compound	symmetry	system	theory	frequency below which heat is carried in 100 nm grains (50%) [cm-1]	frequency below which heat is carried in 100 nm grains (90%) [cm-1]
Ba2ZrTe2S2	I4/mmm	at 300 K	r²SCAN+rVV10	65	190
K6MgBr8	Fm-3m	calculated at 300 K	r²SCAN+rVV10	43	90
Y5Mo2O12	Pmn2_1	calculated at 600 K	r²SCAN+U	72	315
SrCa2P2	P-3m1	calculated at 300 K	r²SCAN+rVV10	76	241